Computed values

With r2SCAN, we obtain for K2NiF4-type Ca2SiO4 in I4/mmm (remark: without LO-TO splitting) a top zone-centre optical mode of 742 cm⁻¹. Calculations on C2/m TiO(20-1) on Fmmm Rb2P3(111) with r2SCAN+rVV10 yield a shortest distance across the interface of 2.58 Å and an interfacial dipole energy of 0.62 eV. Calculations on BaLaBi in I4/mmm with PBEsol yield a frequency of the lowest Γ-point optical mode (negative values denote imaginary frequencies) of 44.89 cm⁻¹. With r2SCAN, we obtain for HfPt6Cu5 in Cmmm a Drude plasma frequency of 5.35 eV, an rms electron group velocity at EF of 6.64 ×10⁵ m/s, a figure of merit ρ0λ of 11.8 ×10⁻¹⁶ Ω m², a smallest intraband plasma frequency of 4.85 eV, a largest principal plasma frequency of 5.76 eV and a resistivity scaling figure of merit ρλ for the best axis of 10.2 ×10⁻¹⁶ Ω m². With r2SCAN+U, we obtain for CdFeSnO4 in Imma a Cd 4d contribution to N(EF) in states per eV per Cd atom of 0.00, a Fe 3d contribution to N(EF) in states per eV per Fe atom of 0.26, a Sn 5s contribution to N(EF) in states per eV per Sn atom of 0.005, a Sn 5p contribution to N(EF) in states per eV per Sn atom of 0.00 and an O 2p contribution to N(EF) in states per eV per O atom of 0.005. Calculations on PbF2(110) [Fm-3m] with an Au(110) [Fm-3m] overlayer, lattice match 4 with r2SCAN+rVV10 yield a shortest distance across the interface of 2.49 Å and an interfacial dipole energy of 0.773 eV. Calculations on BaCa2(CO3)2F2 in Cmcm with r2SCAN yield a highest phonon frequency ω_max of 1582 cm⁻¹, an average phonon frequency of 466 cm⁻¹, a first-moment Debye temperature of 894 K, a width of the widest forbidden frequency range between phonon bands of 315 cm⁻¹, a ZPE of 86.6 meV atom⁻¹ and a specific heat at constant volume at 298 K of 0.605 J/(g K). Calculations on WN in Cm with r2SCAN yield a ratio of absorption cross-section to particle volume for a small sphere suspended in water at wavelengths of 400 to 700 nm of 7.5 μm²/μm³ and a ratio of absorption cross-section to particle volume for a small sphere suspended in water at wavelengths of 700 to 1350 nm of 3.5 μm²/μm³. Calculations on Yb2BeSi2O7 in P-42_1m with r2SCAN yield a ΔEf of -3.16 eV/atom. Calculations on ordered Mg0.5Cd0.5Te(001) in I-42d (terminated by Mg (out of MgCd) over 2 Te, from the bulk band edges) with r2SCAN+rVV10 yield a surface electron affinity (EA) of 4.67 eV. With MACE-MPA-0+D3(BJ) (machine-learned potential), we obtain for LiLa2AuO2TeS in Pm (2/2 SL) a bulk modulus of 70 GPa. With r2SCAN, we obtain for GdAg3P2S8 in C2/c a Bader volume averaged over Ag sites of 20.3 Å³, a Bader volume averaged over Gd sites of 16.6 Å³, a Bader volume averaged over P sites of 10.2 Å³ and a Bader volume averaged over S sites of 27.0 Å³. With r2SCAN+rVV10, we obtain for RbScMo2O8 in P-3m1 a bulk modulus of 38 GPa. With r2SCAN, we obtain for BaGe(AsO4)2 in C2/m (at 300 K) a κL,a of 2.2 W/m·K, a κ_lat (b axis) of 3.7 W/m·K and a c-axis lattice thermal conductivity of 1.8 W/m·K. Calculations on KCuMnCl5 in C2/c with r2SCAN+U+rVV10 yield a hull distance of 53 meV atom⁻¹ and a density ρ of 2.83 g/cc. Calculations on LuTaP2 in P63/mmc with PBEsol yield a ΔEf of -1.17 eV/atom. Calculations on SrCaBi4O8 in Cm (-1.2% biaxial strain in the (100) plane) with rVV10 (remark: without LO-TO splitting) yield a top zone-centre optical mode of 625 cm⁻¹. With HSE06, we obtain for Cu_{Ga}–As_{Ga} in GaAs a complex binding energy (energy released on pairing) for EF at the VBM of 0.60 eV, a complex binding energy (energy released on pairing) for EF at midgap of 1.03 eV, a complex binding energy (energy released on pairing) for EF at the CBM of 0.17 eV and a complex binding energy (energy released on pairing) for neutral pair from neutral constituents of 1.89 eV. Calculations on adamite-type Zn2(PO4)(OH) with r2SCAN yield a hull distance of 7 meV atom⁻¹, a cohesive energy (E_coh) of 4.46 eV/atom and a density ρ of 4.04 g/cc. In experiments on Zn2(PO4)(OH) (tarbuttite, P-1), the density is 4.12 g/cm³ (single crystal, yellowish natural crystals). Calculations on RbTl2LaCl6 in R3 with r2SCAN+rVV10 yield a La–Cl nearest-neighbor distance of 2.78 Å, a Tl–Cl nearest-neighbor distance of 3.14 Å and a Rb–Cl nearest-neighbor distance of 3.16 Å. Calculations on Se on P's site in Cu4SnP10 in R3m (site 9b at 0.16 0.84 0.83) with r2SCAN with HSE06 band edges yield a (+1/0) thermodynamic transition level above the valence band edge of 1.03 eV and a (+1/0) thermodynamic transition level below the conduction band edge of 0.01 eV. Calculations on Cd2ZnSe2S in Cmc21 with r2SCAN+rVV10 and r2SCAN yield a wavenumber of the most intense infrared band of 171 cm⁻¹, an IR intensity of the most intense mode of 208 km/mol, an infrared intensity sum of 1239 km/mol and a highest longitudinal-optic (LO) polar mode frequency of 322 cm⁻¹. With r2SCAN, we obtain for La2Au2Al3 in C2/m a width of the hyperbolic region of 0.00 eV and a mean imaginary part of the interband dielectric function from 800 to 2500 nm of 44. Calculations on H_{i} in fergusonite LuNbO4 in C2/c with r2SCAN with HSE06 band edges yield a (+1/-1) thermodynamic transition level above the valence band edge of 3.95 eV and a (+1/-1) thermodynamic transition level below the conduction band edge of 1.27 eV. Calculations on KLiZnTe2 in I-4m2 with r2SCAN yield a ΔEf of -1.01 eV/atom. With r2SCAN, we obtain for TlBa2LaCu2O7 in Pmm2 a second-order elastic constant C44 of 45.2 GPa, a second-order elastic constant C55 of 69.9 GPa and a second-order elastic constant C66 of 50.4 GPa. Calculations on ScZr4N4 in C2/m with r2SCAN yield a bulk modulus of 207 GPa. Calculations on FeSi-type OsSi in P2_13 with r2SCAN shifted to the HSE06 gap yield a refractive index extrapolated to infinite wavelength of 4.31, a high-frequency relative permittivity of 18.6, a refractive index at 589 nm of 4.48, a direct optical absorption onset E_onset at 1 μm⁻¹ of 1.19 eV, a calculated absorption onset energy minus bandgap of 0.05 eV and a direct optical absorption onset E_onset at 10 μm⁻¹ of 1.61 eV. With r2SCAN, we obtain for ScNbMnAl3 in P6_3mc a shear modulus G of 89 GPa and a tensile modulus of 212 GPa. With r2SCAN, we obtain for CuS3O9 in Cc a highest phonon frequency ω_max of 1374 cm⁻¹, a highest long-wavelength LO phonon frequency ωLO of 1374 cm⁻¹, an average phonon frequency of 486 cm⁻¹, a first-moment Debye temperature of 933 K, a width of the widest forbidden frequency range between phonon bands of 213 cm⁻¹ and a ZPE of 90.5 meV atom⁻¹. With r2SCAN, we obtain for Sr2Ni3AgAs4 in P-4m2 a Drude plasma frequency of 3.71 eV, an rms electron group velocity at EF of 5.12 ×10⁵ m/s, a figure of merit ρ0λ of 19.0 ×10⁻¹⁶ Ω m², a smallest intraband plasma frequency of 2.83 eV, a largest principal plasma frequency of 4.09 eV and a resistivity scaling figure of merit ρλ for the best axis of 15.5 ×10⁻¹⁶ Ω m². Calculations on a randomly mixed alloy of Hf(S1−xOx)2 (x = 0.372) in P-3m1 with r2SCAN+rVV10 yield a V/N of 20.6 Å^3/atom.